Calculated properties

According to r2SCAN+rVV10, the ThN(111) [Fm-3m]/LaP(100) [Fm-3m] interface (remark: this method failed a lab check: work of separation) has a work of separation per unit area of 1.86 J/m². According to r2SCAN+rVV10, the ZrO2(101) [P42/nmc]/Sb2TeSe2(0001) [R3m] interface has a work of separation per unit area of 0.32 J/m² and a minimum atom–atom distance between film and substrate of 3.25 Å. At the r2SCAN+rVV10 level, I4/mmm TiAl3(101) on I-42d CuInTe2(110) (remark: this method failed a lab check: work of separation) shows a work of separation per unit area of 1.83 J/m². According to r2SCAN+rVV10, the NbB(010) [Cmcm]/Sb2Se3(100) [Pnma] interface (remark: this method failed a lab check: work of separation) has a work of separation per unit area of 2.97 J/m². According to r2SCAN+rVV10, the HfS2(0001) [P-3m1]/V2MoO8(010) [Cmm2] interface has a work of separation per unit area of 0.29 J/m², a minimum atom–atom distance between film and substrate of 3.04 Å and an interface dipole barrier of -0.19 eV. At the r2SCAN+rVV10 level, the Pd(100) [Fm-3m]/TmNiSb(100) [F-43m] interface (remark: this method failed a lab check: work of separation) shows a work of separation per unit area of 3.46 J/m². According to r2SCAN+rVV10, the Ag4SiO4(101) [P42/n]/MgTe(10-10) [P63mc] interface has a work of separation per unit area of 1.30 J/m², a minimum atom–atom distance between film and substrate of 1.92 Å and an interface dipole barrier of -0.37 eV. According to r2SCAN+rVV10, Au(111) on TaSi2(11−21) (C40 structure) has an interface separation energy of 2.59 J/m², a work of adhesion (lesser of the work of separation and twice the metal surface energy) of 2.45 J/m², a Young contact angle θY of 0 degrees and an interfacial distance of 2.00 Å.